DFT results

DFT-r2SCAN gives KTcOF3 (Cmcm) a unit-cell volume (24 atoms) of 369.8 Å³.

DFT-HSE06 gives WPt (P4/nmm) a unit cell volume of 61.50 Å³, a number of formula units Z of 2 and a volume per atom of 15.38 Å³.

optPBE-vdW predicts that Pb2HgSnSe4 (P2/m) has a unit cell volume of 228.2 Å³ and a number of atoms in the cell of 8.

DFT-HSE06 gives Li3LaO3 (P6_3/mmc) a cell volume of 189.0 Å³, a number of formula units Z of 2 and a volume per atom of 13.50 Å³.

PET-MAD-S 1.6 (machine-learned potential) predicts that 2H-SiC (P63mc) has a volume of the unit cell (4 atoms) of 41.49 Å³ and a volume per atom of 10.37 Å³.

optB88-vdW predicts that Mo2Se3Te (P3m1) has a cell volume of 136.5 Å³ and a number of formula units Z of 1.

PET-OMat-S (machine-learned potential) gives Sn3Si2C3 (Fmm2) a unit cell volume of 574.6 Å³ and a number of formula units Z of 4.

r²SCAN+rVV10 gives CuCd2AlSe2S2 (Cm) a cell volume V (Z = 2) of 388.2 Å³.

PET-OMAD-S+D3(BJ) (machine-learned potential) gives beryllium selenide (BeSe) (P4/nmm) a conventional cell volume of 67.53 Å³, a number of atoms in the cell of 4 and a volume per atom of 16.88 Å³.

DFT-r2SCAN predicts that MgAl2O4 spinel (Fd-3m) has a cell volume (56 atoms) of 528.1 Å³.

DFT-PBEsol gives SiO2 (P6222) a conventional cell volume (9 atoms) of 124.5 Å³.

DFT-r2SCAN predicts that Cd4Be3Si3O12Se (P-43n) has a unit cell volume (46 atoms) of 617.8 Å³.